Computed values

Ca2La2CuTi3O12 in P4/mmm by r²SCAN+U → field gradient Vzz (Ca) 1.57 ×10²¹ V/m², field gradient's asymmetry (Ca) 0.00, quadrupole coupling size (Ca) 1.55 MHz, highest NQR line (Ca) 0.332 MHz, field gradient Vzz (La) 2.26 ×10²¹ V/m², field gradient's asymmetry (La) 0.00
orthorhombic NaBaP3O9 in P2_12_12_1, no. 19, N at the O position, site 4a at 0.08 0.4 0.78 by r²SCAN with HSE06 band edges → transition level above valence band (0/-1) 2.51 eV, transition level below conduction band (0/-1) 4.95 eV
triclinic RbPa2Br8 in P-1, no. 2 by HSE06 hybrid DFT → calculated least direct gap 0.81 eV
tetragonal SrAu2Al2 in P4/nmm, no. 129 by PBEsol + SOC → phonon-limited resistivity at 300 K 30 μΩ cm
Sr4CaB3N6 in Im-3m by r2SCAN meta-GGA → nearest neighbours (B–N) 1.35 Å, nearest neighbours (Ca–N) 2.45 Å, nearest neighbours (Sr–N) 2.74 Å
Mo0.75W0.25S2/MoTe2 van der Waals heterostructure by r²SCAN+rVV10 → binding energy 17.5 meV/Å², spacing 3.64 Å, interface dipole 0.105 eV
cubic Ta in Fd-3m, no. 227 by DFT (PBEsol) → density of states within about 0.2 eV of the Fermi level 1.063 states/eV per atom, energy relative to the Cccm structure 10.08 meV/atom
tetragonal ordered VFeCoGe0.5Si0.5 in P-4m2, no. 115 by r²SCAN + SOC → magnetic anisotropy constant -0.0040 MJ/m³, magnetic anisotropy energy -0.0006 meV per magnetic atom, spin magnetisation 0.51 T
cubic Fe(110)/tetragonal Zr3GeO8(103) interface by r²SCAN+rVV10 with HSE06 band edges (remark: this method failed a lab check: a barrier's change between two metals on one substrate) → electron barrier 1.50 eV, hole barrier 4.21 eV
orthorhombic AlBN2 in Pmc2_1, no. 26, -0.5% biaxial strain in the (001) plane by PBEsol on HSE06 bands + SOC → electron mobility at 300 K (mean over directions) 99.66 cm²/(V s), electron mobility at 300 K (in the strained plane, on average) 133.6 cm²/(V s), electron mobility at 300 K (normal to the strained plane) 31.82 cm²/(V s), hole mobility at 300 K (mean over directions) 61.75 cm²/(V s), hole mobility at 300 K (in the strained plane, on average) 80.35 cm²/(V s), hole mobility at 300 K (normal to the strained plane) 24.54 cm²/(V s)
monoclinic AgSe2Br in P2_1/c, no. 14 by r²SCAN+rVV10 → energy of formation -0.2 eV/atom
monoclinic Li4CrF6 in P2_1/c, no. 14 by r²SCAN+U → electron density of states mass 22 m_e, effective density of conduction states at 300 K 2.5e+21 per cm³, distance to the next conduction band of its spin 1.33 eV, hole density of states mass 25 m_e, effective density of valence states at 300 K 3.2e+21 per cm³, distance to the next valence band of its spin 0.91 eV